DFT results

r2SCAN meta-GGA gives TiIn$_{31}$P$_{32}$ in P$\bar{4}$3m a ΔE$_f$ of -0.38 eV/atom.

r2SCAN meta-GGA gives YFe$_2$AsN in Cmcm a d ln M/d ln V of 1.01 and an incompressibility K of 133 GPa.

r2SCAN meta-GGA gives Ta5Cu in Cmmm a 5d orbital population per Ta atom (occupied states) of 4.1, a Ta 5d-band center vs. E$_F$ (occupied states) of -1.94 eV, a 3d orbital population per Cu atom (occupied states) of 9.6 and a Cu 3d-band center vs. E$_F$ (occupied states) of -3.43 eV.

r2SCAN+rVV10 predicts that C16H12CdN6O4 in C2/c has an E above hull of 205 meV/atom, a cohesive energy of 5.16 eV/atom and a crystallographic density D$_x$ of 2.01 g/cc.